Calculated properties

SrAgZn2Al [Imm2, no. 44] by DFT (r2SCAN) => electric field gradient Vzz at Sr 2.12 ×10²¹ V/m², electric field gradient asymmetry η at the strontium nucleus 0.49, Sr quadrupolar coupling constant CQ (absolute value) 15.6 MHz, position of the highest-frequency peak in the strontium NQR spectrum 2.55 MHz, electric field gradient Vzz at Ag 3.64 ×10²¹ V/m², electric field gradient asymmetry η at the silver nucleus 0.26
high-temperature LiTa3O8 [Pmma, no. 51] by DFT (r2SCAN) => electric field gradient Vzz at Li 0.16 ×10²¹ V/m², electric field gradient asymmetry η at the lithium nucleus 0.92, Li quadrupolar coupling constant CQ (absolute value) 0.155 MHz, position of the highest-frequency peak in the lithium NQR spectrum 0.088 MHz
CrPd3 [I4/mmm, no. 139] by DFT (r2SCAN) => electric field gradient Vzz at Cr -0.93 ×10²¹ V/m², electric field gradient asymmetry η at the chromium nucleus 0.31, Cr quadrupolar coupling constant CQ (absolute value) 3.36 MHz, position of the highest-frequency peak in the chromium NQR spectrum 1.71 MHz
zinc orthostannate [Cmmm, no. 65] by DFT (r2SCAN) => electric field gradient Vzz at Zn 5.77 ×10²¹ V/m², electric field gradient asymmetry η at the zinc nucleus 0.70, Zn quadrupolar coupling constant CQ (absolute value) 17.0 MHz, position of the highest-frequency peak in the zinc NQR spectrum 4.73 MHz, electric field gradient Vzz at Sn -16.1 ×10²¹ V/m², electric field gradient asymmetry η at the tin nucleus 0.35
La2RuCu3Ga4 [P-4m2, no. 115] by DFT (r2SCAN) => electric field gradient Vzz at La 1.11 ×10²¹ V/m², electric field gradient asymmetry η at the lanthanum nucleus 0.34, La quadrupolar coupling constant CQ (absolute value) 5.53 MHz, position of the highest-frequency peak in the lanthanum NQR spectrum 1.17 MHz
ThMgIr2H6 [R-3m] by DFT (r2SCAN) => electric field gradient Vzz at Th -26.0 ×10²¹ V/m², electric field gradient asymmetry η at the thorium nucleus 0.00, Th quadrupolar coupling constant CQ (absolute value) 1952 MHz, position of the highest-frequency peak in the thorium NQR spectrum 586 MHz, electric field gradient Vzz at Mg 2.37 ×10²¹ V/m², electric field gradient asymmetry η at the magnesium nucleus 0.00
Mg4MnTe5 [I-4, no. 82] by r2SCAN+rVV10 => electric field gradient Vzz at Mg 0.043 ×10²¹ V/m², electric field gradient asymmetry η at the magnesium nucleus 0.83, Mg quadrupolar coupling constant CQ (absolute value) 0.205 MHz, position of the highest-frequency peak in the magnesium NQR spectrum 0.056 MHz, electric field gradient Vzz at Mn 0.042 ×10²¹ V/m², electric field gradient asymmetry η at the manganese nucleus 0.00
SrCuSi2 [Pnma, no. 62] by DFT (r2SCAN) => electric field gradient Vzz at Sr 1.85 ×10²¹ V/m², electric field gradient asymmetry η at the strontium nucleus 0.64, Sr quadrupolar coupling constant CQ (absolute value) 13.6 MHz, position of the highest-frequency peak in the strontium NQR spectrum 2.19 MHz, electric field gradient Vzz at Cu -1.81 ×10²¹ V/m², electric field gradient asymmetry η at the copper nucleus 0.67
ScHf2Fe4Ge4 [Immm] by DFT (r2SCAN) => electric field gradient Vzz at Sc -1.35 ×10²¹ V/m², electric field gradient asymmetry η at the scandium nucleus 0.70, Sc quadrupolar coupling constant CQ (absolute value) 7.20 MHz, position of the highest-frequency peak in the scandium NQR spectrum 1.46 MHz, electric field gradient Vzz at Hf -10.9 ×10²¹ V/m², electric field gradient asymmetry η at the hafnium nucleus 0.21
LaNbGa [P4/nmm, no. 129] by DFT (r2SCAN) => electric field gradient Vzz at La -3.80 ×10²¹ V/m², electric field gradient asymmetry η at the lanthanum nucleus 0.00, La quadrupolar coupling constant CQ (absolute value) 18.9 MHz, position of the highest-frequency peak in the lanthanum NQR spectrum 4.05 MHz, electric field gradient Vzz at Nb -1.99 ×10²¹ V/m², electric field gradient asymmetry η at the niobium nucleus 0.00
Li4BaCu3F12 [Im-3, no. 204] by r2SCAN+U => electric field gradient Vzz at Li 0.099 ×10²¹ V/m², electric field gradient asymmetry η at the lithium nucleus 0.00, Li quadrupolar coupling constant CQ (absolute value) 0.096 MHz, position of the highest-frequency peak in the lithium NQR spectrum 0.048 MHz, electric field gradient Vzz at Ba 0.00 ×10²¹ V/m², electric field gradient Vzz at Cu -16.4 ×10²¹ V/m²
Mg5InGa [C2/c, no. 15] by DFT (r2SCAN) => electric field gradient Vzz at In 14.6 ×10²¹ V/m², electric field gradient asymmetry η at the indium nucleus 0.33, In quadrupolar coupling constant CQ (absolute value) 272 MHz, position of the highest-frequency peak in the indium NQR spectrum 44.9 MHz, electric field gradient Vzz at Ga 8.32 ×10²¹ V/m², electric field gradient asymmetry η at the gallium nucleus 0.25